DFT results

According to r2SCAN meta-GGA, B2PrRh3 (P6/mmm) has an a-axis resistivity at 300 K of 85 micro-ohm cm and a c-axis resistivity at 300 K of 17 micro-ohm cm.
According to r2SCAN meta-GGA, C2GaNb4Sn (P-6m2) has an a-axis resistivity at 300 K of 20 micro-ohm cm and a c-axis resistivity at 300 K of 90 micro-ohm cm.
At the r2SCAN meta-GGA level, Ag2Au3 (I4/mmm) shows an a-axis resistivity at 300 K of 2.8 micro-ohm cm and a c-axis resistivity at 300 K of 4.2 micro-ohm cm.
At the r2SCAN meta-GGA level, BaCu (P6_3/mmc) shows an a-axis resistivity at 300 K of 32 micro-ohm cm and a c-axis resistivity at 300 K of 33 micro-ohm cm.
According to r2SCAN meta-GGA, AlB2-type B2V (P6/mmm) has an a-axis resistivity at 300 K of 9.2 micro-ohm cm and a c-axis resistivity at 300 K of 6.4 micro-ohm cm. Experiment gives B2V (P6/mmm) a resistivity of 23 μΩ cm (298 K) and a resistivity of 16 μΩ cm (AlB2 type, 293 K).